## AlMgSi4 in No. 10
PBE results
unit cell volume: 112.7 Å³
number of atoms in the cell: 6
volume per atom: 18.78 Å³

## MoN2Nb in No. 164
PBE results
unit cell volume: 41.88 Å³
number of atoms in the cell: 4

## Ag2AsKO4 in No. 121
PBE results
volume of the conventional unit cell: 258.7 Å³
number of formula units Z: 2

## Au3CoTi4 in No. 123
MACE-MPA-0 (machine-learned potential) results
unit-cell volume (8 atoms): 128.9 Å³
volume per atom: 16.11 Å³

## AgInZrTe3 in P21/m
PET-MAD-S 1.6 (machine-learned potential) results
unit cell volume: 358.4 Å³
number of atoms in the cell: 12

## stannite Cu2HgSe4Sn in No. 121
PET-MAD-S 1.6 (machine-learned potential) results
unit cell volume: 396.0 Å³
number of atoms in the cell: 16

## Sc5SbP4 in Immm
PET-OMAD-S (machine-learned potential) results
cell volume V: 386.5 Å³
number of formula units Z: 2

## AgAuSiTe4Zn in No. 82
HSE06+D3 results
unit cell volume: 450.1 Å³
number of atoms in the cell: 16